DFT results

Fm-3m Cu(110) on Pnma GaO2H(100)
functional: r²SCAN+rVV10
remark: this method failed a lab check: work of separation
work of separation: 0.735 J/m²